crystal & symmetry & system & method & bulk modulus [GPa] & experiment \\
\hline
Mg3Al2Si3O12 & Ia-3d & - & r2SCAN+D4 & 178 & bulk modulus 171 GPa (pyrope, 300 K, synthetic sample, K' refined) \\
ScMgB4 & Immm & - & DFT (r2SCAN) & 175 & - \\
Fr3CuAg2Bi2 & C2/m & - & DFT (PBEsol) & 17 & - \\
RhZr3S6 & R-3 & - & DFT (r2SCAN) & 74 & - \\
C3H8O6P2Zn & P21/c & - & r2SCAN+rVV10 & 28 & - \\
Rb2Pb2O3 & I213 & - & DFT (r2SCAN) & 22 & - \\
Mn2Co3Si & P63/mmc & cell parameters taken from Ti2Co3Si & MACE-MPA-0 (machine-learned potential) & 126 & - \\
ordered Hf0.75Zr0.25Sb0.5P0.5 & P3m1 & - & DFT (r2SCAN) & 127 & - \\
K3IrSn12 & Fm-3 & - & r2SCAN+rVV10 & 12 & - \\
Ni2Pd & I4/mmm & - & DFT (r2SCAN) & 202 & - \\
Mg4NiZn3 & P4/mmm & - & DFT (r2SCAN) & 66 & - \\
CaNiRuB2 & I-4m2 & - & DFT (r2SCAN) & 98 & - \\
γ-dicalcium germanate & - & - & DFT (r2SCAN) & 93 & - \\
Sc3ZrO & Cm & - & DFT (PBEsol) & 91 & - \\
LaAu4Al3 & P4/mmm & cell parameters taken from LaAu4Ga3 & hybrid DFT (HSE06) & 97 & - \\
ordered AuSn0.25Ge0.75As & P1 & - & DFT (PBEsol) & 69 & - \\